Simulation summary

Compound, Symmetry, System, Theory, Remark, Result, measured
AgCuIn2Sn2S8, "Imm2, No. 44", holes, r²SCAN + spin-orbit coupling, "The undoped crystal's own electrons and holes change the coefficient by 10 μV/K or more up to 10¹⁸ per cm³ at 600 K and up to 10¹⁹ at 900 K, and the second set's often at heavier doping and lower temperature too. Those values, of which some even have their sign reversed, hang on the gap, and on giving electrons and holes the same relaxation time. r2SCAN usually makes a gap too narrow. HSE06 gives these bands a gap of 1.38 eV", Seebeck coefficient at 900 K (doping 1e+18 per cm³) -273 μV/K; Seebeck coefficient at 900 K (doping 1e+19 per cm³) 357 μV/K; Seebeck coefficient at 900 K (doping 1e+20 per cm³) 411 μV/K; Seebeck coefficient at 900 K (doping 1e+21 per cm³) 215 μV/K, -
ZrSn3O8, "Pmmm, No. 47", -, r2SCAN, -, "mean linear thermal expansion at 300 K in the full quasi-harmonic approximation by r2SCAN 3.4 10⁻⁶/K; share of the positive part of the expansion at 300 K that modes with a negative Grüneisen parameter cancel, by r2SCAN 16 %; ratio of the lattice thermal conductivity to the linear expansion at 300 K in r2SCAN 9.43 MW/m", -
SrCu5As2, "Immm, No. 71", -, r2SCAN, -, states at the Fermi level 0.30 per eV per atom, -
MgIr2Ga, "P4/mmm, No. 123", -, r2SCAN, -, bulk modulus 208 GPa, -
Pd5Au, "Cmmm, No. 65", -, r2SCAN, -, shear modulus 47.0 GPa; Young's modulus 129 GPa; Poisson ratio 0.38; density 13.1 g/cm³; hydrostatic bulk modulus 177 GPa; universal anisotropy index 1.3, -
Ba6Sr2Au, "Fm-3m, No. 225", -, r2SCAN, -, field gradient's asymmetry (Ba) 0.00, -
orthorhombic copper germanate, -, -, r²SCAN+U+rVV10, -, density 5.26 g/cm³; energy above competing phases 43 meV/atom, density = 5.11 g/cm³
iodine monobromide, "Cmcm, No. 63", -, optB88-vdW, doubtful: it relaxed to a cell whose proportions differ from the given one's by over 8%, lowest optical phonon at the zone centre (negative if imaginary) 30.03 cm⁻¹, -
LaAgBi2, "P4/nmm, No. 129", -, r²SCAN+rVV10, -, wavelength (dip in reflectance) 720 nm; reflectance (dip in reflectance) 47 %, -
Y4SbAsSe2, "P2/m, No. 10", -, r²SCAN+rVV10, -, field gradient Vzz (Sb) 1.58 ×10²¹ V/m²; field gradient's asymmetry (Sb) 0.02; quadrupole coupling size (Sb) 20.7 MHz; highest NQR line (Sb) 6.20 MHz; field gradient Vzz (As) 1.57 ×10²¹ V/m²; field gradient's asymmetry (As) 0.31, -
potassium gallium hydride, "Pnma, No. 62", "Sr_K, in equilibrium with the competing phases the host would decompose into", r²SCAN with HSE06 band edges, -, formation energy with Fermi level at valence band top (charge +1) -3.26 eV; formation energy with Fermi level at valence band top (charge 0) 1.98 eV; formation energy with Fermi level at valence band top (charge -1) 6.58 eV; formation energy with Fermi level at valence band top (charge -2) 12.90 eV; formation energy with Fermi level at valence band top (charge -3) 18.50 eV, -
interface of Zn0.1875Cd0.1875Mg0.625S with MgS on a (001) GaAs substrate, -, -, HSE06 + spin-orbit coupling, -, electron barrier from the first layer into the second 0.463 eV; hole barrier from the first layer into the second 0.399 eV; theoretical first layer's gap 3.673 eV; theoretical second layer's gap 4.534 eV, -
Ba4AsBr4Cl, "Immm, No. 71", -, r2SCAN, -, electron effective mass 0.51 m_e, -
Y2GaAl4Si, "Amm2, No. 38", -, SevenNet-l3i5 (machine-learned potential), doubtful: it relaxed to a cell whose proportions differ from the given one's by over 8%, bulk modulus 82 GPa, -
Hf2IrIn, P4/mmm, -, r2SCAN, -, plasma frequency 3.45 eV; rms Fermi velocity 3.90 ×10⁵ m/s; resistivity times mean free path 17.3 ×10⁻¹⁶ Ω m²; lowest plasma frequency 2.87 eV; highest plasma frequency 3.71 eV; resistivity times mean free path along best axis 14.6 ×10⁻¹⁶ Ω m², -
Hf13Zr4C8, "P3m1, No. 156", -, r2SCAN, -, density 11.12 g/cm³; energy above competing phases 46 meV/atom; cohesive energy 7.40 eV/atom; states at Fermi level 0.50 per eV per atom, -